At the r2SCAN level, monoclinic CdCu2GeTeS3 (space group No. 8) shows a fixed-lattice el-ph contribution to dE_g/dT at 300 K of -0.15 meV/K, a fixed-lattice el-ph contribution to ΔEg(ZPR) of -42 meV and an electron-phonon renormalization of the band gap at 300 K (fixed lattice) of -68 meV.